DFT results

We ran r²SCAN+rVV10 on orthorhombic Rb2MnS2 (Ibam, no. 72) and found that its rms displacement of S along the a axis at 298 K is 0.151 Å, its √⟨u_b²⟩ of S at 298 K is 0.141 Å and its u_rms of S along c at 298 K is 0.122 Å.